C15H17N3O3S (space group #2) / r²SCAN+rVV10 / principal EFG component Vzz at the S site: 20.6 ×10²¹ V/m² / (Vxx − Vyy)/Vzz at the S site: 0.64 / size of the S NMR quadrupolar coupling CQ: 34.6 MHz / highest-frequency S NQR line: 18.4 MHz
Ti4AuAlN2 (space group #187) / DFT (r2SCAN) / ρλ along the worst axis: 25.7 ×10⁻¹⁶ Ω m²